{"compound": "Hf4InC3", "space_group": "P6_3/mmc, #194", "method": "DFT (r2SCAN)", "volume of the conventional unit cell [Å³]": 240.8, "number of formula units Z": 2}
{"compound": "BaCaTi2O6", "space_group": "P4mm, #99", "method": "MACE-MPA-0 (machine-learned potential)", "unit cell volume [Å³]": 127.9, "number of atoms in the cell": 10, "volume per atom [Å³]": 12.79}
{"compound": "tungsten monosulfide", "space_group": "I4_1md, #109", "method": "SCAN+rVV10", "volume of the unit cell (Z = 4) [Å³]": 113.5}
{"compound": "Mg6Zn11As2Te14", "space_group": "Fmm2, #42", "method": "DFT (r2SCAN)", "volume of the conventional unit cell (Z = 4) [Å³]": 3845}
{"compound": "C16H12CuN4O4", "space_group": "C2/c, #15", "method": "r2SCAN+rVV10", "conventional cell volume (148 atoms) [Å³]": 1449}
{"compound": "PbSi2CGe2", "space_group": "Imm2, #44", "method": "hybrid DFT (HSE06)", "volume of the unit cell [Å³]": 261.3, "number of formula units Z": 2, "volume per atom [Å³]": 21.78}
{"compound": "zinc-blende GaAs", "space_group": "F-43m", "method": "DFT (PBE)", "volume of the unit cell [Å³]": 190.2, "number of formula units Z": 4}
{"compound": "Hf2Ta2Al3", "space_group": "P6/mmm, #191", "method": "DFT (r2SCAN)", "unit cell volume [Å³]": 124.0, "number of atoms in the cell": 7}
{"compound": "CoAu4Ni2Cu", "space_group": "P4mm", "method": "DFT (PBEsol)", "unit-cell volume (Z = 1) [Å³]": 110.8}
{"compound": "Al2S2Te", "space_group": "I41md", "method": "PET-OMAD-S (machine-learned potential)", "unit-cell volume [Å³]": 498.3, "number of formula units Z": 4}
{"compound": "SrHfTe3", "space_group": "Pnma, #62", "method": "r2SCAN+rVV10", "conventional cell volume (20 atoms) [Å³]": 633.2, "volume per atom [Å³]": 31.66}
{"compound": "Ta6MoW3", "space_group": "Amm2, #38", "method": "HISS", "cell volume V [Å³]": 338.9, "number of formula units Z": 2}